Sc2TiTe4 [Cmmm] / PBEsol / conventional cell volume (14 atoms) 369.4 Å³
Ti3HfO8 [P2] / MACE-MPA-0 (machine-learned potential) / unit-cell volume 132.3 Å³ / number of formula units Z 1
NbTaCN [R-3m] / PBEsol / volume of the conventional unit cell (hexagonal axes, 24 atoms) 260.0 Å³
ordered Hf0.5Ti0.5O2 [Pmn2_1] / PBEsol / volume of the unit cell (12 atoms) 152.0 Å³
orthorhombic GaNdO3 / HSE06 / unit-cell volume (20 atoms) 231.0 Å³ / volume per atom 11.55 Å³
ReScBa2O6 [Fm-3m] / r2SCAN / unit cell volume 544.0 Å³ / number of atoms in the cell 40
InHf2C MAX phase / vdW-DF3-opt2 / conventional cell volume (Z = 2) 139.6 Å³ / volume per atom 17.45 Å³
SnCaK2O4 [I-4] / r2SCAN / volume of the unit cell (Z = 2) 303.8 Å³